{"compound": "topaz-type Al2GeO4F2", "system": "Al vacancy (V_Al)", "method": "r2SCAN with HSE06 band edges", "N_unpaired (q = -2)": 1, "N_unpaired (q = -3)": 0.00}
{"compound": "Eu2HoTaO6", "space_group": "P21/c", "method": "r2SCAN", "remark": "4f moments left out", "net magnetization [μB per atom]": 0.0}
{"compound": "CuAlSe2(110) on Si(110)", "method": "HSE06", "remark": "not checked against measurements", "VBO (CuAlSe2 − Si) [eV]": -0.74}
{"compound": "Sr3YIrO6", "space_group": "R-3c", "method": "r2SCAN", "volume [A^3/atom]": 14}